Computed values

Calculations on ScPt4 in #74 with DFT (r2SCAN) yield a volume of 16 Å³/atom.
Calculations on ScAuGaAl4 in #123 with HSEsol+SOC yield a volume of 17 Å³/atom.
Calculations on AgNi3In in #12 with DFT (PBEsol) yield a volume of 14 Å³/atom.
With DFT (r2SCAN), we obtain for Pb3Sn3Se2Te4 in #12 a volume of 32 Å³/atom.
With rVV10, we obtain for 1T-vanadium(IV) selenide a volume of 21 Å³/atom.
Calculations on Tm2TeO6 in P321 with DFT (r2SCAN) yield a volume of 13 Å³/atom.
With r2SCAN+rVV10, we obtain for CsVAt3 in #194 a volume of 41 Å³/atom.
Calculations on Ta4Nb8O28BrF3 in #65 with hybrid DFT (HSE06) yield a volume of 12 Å³/atom.